{"formula": "Ca2Au3Ga6", "sg": "P-62m", "xc": "r2SCAN", "mean atoms-in-molecules (AIM) charge on Ca [e]": 1.46, "mean atoms-in-molecules (AIM) charge on Au [e]": -1.29, "mean atoms-in-molecules (AIM) charge on Ga [e]": 0.16}
{"formula": "PbPuBr6", "sg": "C2/m", "xc": "r2SCAN+rVV10", "mean atoms-in-molecules (AIM) charge on Pb [e]": 1.24, "mean atoms-in-molecules (AIM) charge on Pu [e]": 2.06, "mean atoms-in-molecules (AIM) charge on Br [e]": -0.55}
{"formula": "TaNi14Zn", "sg": "P4/mmm", "xc": "r2SCAN", "mean atoms-in-molecules (AIM) charge on Ta [e]": 1.29, "mean atoms-in-molecules (AIM) charge on Ni [e]": -0.12, "mean atoms-in-molecules (AIM) charge on Zn [e]": 0.38}
{"formula": "RbLiAl2Cl8", "sg": "R-3", "xc": "r2SCAN+rVV10", "mean atoms-in-molecules (AIM) charge on Rb [e]": 0.89, "mean atoms-in-molecules (AIM) charge on Li [e]": 0.92, "mean atoms-in-molecules (AIM) charge on Al [e]": 2.46, "mean atoms-in-molecules (AIM) charge on Cl [e]": -0.84}
{"formula": "Sr2BrCl3", "sg": "Amm2", "xc": "r2SCAN+rVV10", "mean atoms-in-molecules (AIM) charge on Sr [e]": 1.63, "mean atoms-in-molecules (AIM) charge on Br [e]": -0.80, "mean atoms-in-molecules (AIM) charge on Cl [e]": -0.82}
{"formula": "lead", "sg": "Im-3m", "xc": "r2SCAN", "mean atoms-in-molecules (AIM) charge on Pb [e]": 0.00}
{"formula": "Mg3MnNi2", "sg": "Fd-3m", "xc": "r2SCAN", "mean atoms-in-molecules (AIM) charge on Mg [e]": 1.41, "mean atoms-in-molecules (AIM) charge on Mn [e]": -0.10, "mean atoms-in-molecules (AIM) charge on Ni [e]": -2.06}
{"formula": "YHfZn4", "sg": "Pmmm", "xc": "r2SCAN", "mean atoms-in-molecules (AIM) charge on Y [e]": 1.57, "mean atoms-in-molecules (AIM) charge on Hf [e]": 1.37, "mean atoms-in-molecules (AIM) charge on Zn [e]": -0.74}
{"formula": "ordered ZnGa1.5Al0.5", "sg": "Cmmm", "xc": "r2SCAN", "mean atoms-in-molecules (AIM) charge on Zn [e]": -0.21, "mean atoms-in-molecules (AIM) charge on Ga [e]": -0.11, "mean atoms-in-molecules (AIM) charge on Al [e]": 0.75}
{"formula": "ScSbSe3", "sg": "P21/m", "xc": "r2SCAN+rVV10", "mean atoms-in-molecules (AIM) charge on Sc [e]": 1.79, "mean atoms-in-molecules (AIM) charge on Sb [e]": 1.03, "mean atoms-in-molecules (AIM) charge on Se [e]": -0.94}
{"formula": "CaYPtSi3", "sg": "Imm2", "xc": "r2SCAN", "mean atoms-in-molecules (AIM) charge on Ca [e]": 1.41, "mean atoms-in-molecules (AIM) charge on Y [e]": 1.70, "mean atoms-in-molecules (AIM) charge on Pt [e]": -1.75, "mean atoms-in-molecules (AIM) charge on Si [e]": -0.45}
{"formula": "Sc2CoNi", "sg": "Fm-3m", "xc": "r2SCAN", "mean atoms-in-molecules (AIM) charge on Sc [e]": 1.47, "mean atoms-in-molecules (AIM) charge on Co [e]": -1.38, "mean atoms-in-molecules (AIM) charge on Ni [e]": -1.56}
{"formula": "Tl2LaPuS4", "sg": "P2/m", "xc": "r2SCAN+rVV10", "mean atoms-in-molecules (AIM) charge on Tl [e]": 0.59, "mean atoms-in-molecules (AIM) charge on La [e]": 1.90, "mean atoms-in-molecules (AIM) charge on Pu [e]": 1.82, "mean atoms-in-molecules (AIM) charge on S [e]": -1.23}
{"formula": "MnFeB", "sg": "Cmcm", "xc": "r2SCAN", "mean atoms-in-molecules (AIM) charge on Mn [e]": 0.62, "mean atoms-in-molecules (AIM) charge on Fe [e]": 0.05, "mean atoms-in-molecules (AIM) charge on B [e]": -0.66}
{"formula": "MnN2F2", "sg": "C2/m", "xc": "r2SCAN+rVV10", "mean atoms-in-molecules (AIM) charge on Mn [e]": 1.63, "mean atoms-in-molecules (AIM) charge on N [e]": 0.00, "mean atoms-in-molecules (AIM) charge on F [e]": -0.82}
{"formula": "SrAg3In2", "sg": "P63/mmc", "xc": "r2SCAN", "mean atoms-in-molecules (AIM) charge on Sr [e]": 1.41, "mean atoms-in-molecules (AIM) charge on Ag [e]": -0.46, "mean atoms-in-molecules (AIM) charge on In [e]": -0.02}